{"compound": "Sr2Zn(OH)6", "space_group": "P21/c", "method": "the Bethe-Salpeter equation for an X-ray absorption spectrum (on r2SCAN's bands)", "remark": "at one of O's 3 sites", "Bethe–Salpeter O 1s photoabsorption cross section at the lowest-energy peak [Mb]": 2.37}